Ti2Y2SiGe (No. 74)
functional: vdW-DF-cx
remark: doubtful: it includes the strain energy of another functional's geometry
mixing enthalpy with respect to P4/nmm YTiGe and P4/nmm YTiSi: 0.323 meV atom⁻¹